Simulation summary

formula, symmetry, method, remark, result
WCoMo2, C2/m, EAM (force field), -, cell volume (16 atoms) 241.2 Å³
WMoTe4, C2/m, rev-vdW-DF2, -, cell volume V 609.9 Å³; number of formula units Z 4
Pd8Zr33N30, R32, r2SCAN meta-GGA, -, "conventional cell volume (hexagonal axes, Z = 3) 2735 Å³; volume per atom 12.84 Å³"
anatase iridium oxide, I41/amd, r2SCAN meta-GGA, -, unit cell volume 147.1 Å³; number of formula units Z 4
B2NSb, C2/m, r2SCAN+rVV10, "doubtful: the cells may differ in a second way, such as a distortion that only some of them made, so their differences needn't come from the stated change", cell volume V 206.4 Å³; number of formula units Z 4
HfTiN2, Pmmn, DFT (PBE), -, cell volume V 85.90 Å³; number of formula units Z 2; volume per atom 10.74 Å³
GaSn3As5, P222, r2SCAN+rVV10, -, unit cell volume (72 atoms) 1900 Å³
Ruddlesden-Popper barium orthostannate, -, PET-OMat-S (machine-learned potential), -, volume of the conventional unit cell (14 atoms) 239.6 Å³
ordered ZnS0.5Se0.5, I-42d, HSE06 hybrid DFT, -, volume of the unit cell 344.0 Å³; number of atoms in the cell 16
Ti3Be2C2N2, R-3m, r2SCAN meta-GGA, -, "unit cell volume (hexagonal axes, Z = 3) 235.2 Å³"
CoIn3, P42/mnm, SevenNet-0 (machine-learned potential), -, unit cell volume 341.9 Å³; number of formula units Z 4
SiO2 (silica), C2221, non-SCC DFTB (tight binding), -, cell volume V 333.8 Å³; number of atoms in the cell 24; volume per atom 13.91 Å³